DFT results

Task: estimate the r²SCAN+rVV10 result for monoclinic C4H9CdCl3N2O (#14).
Answer: mean electron effective mass 0.91 electron masses

Q: What does r²SCAN give for TaVCo2Sn2 (Pm)?
A: The mean electron effective mass is 0.80 electron masses.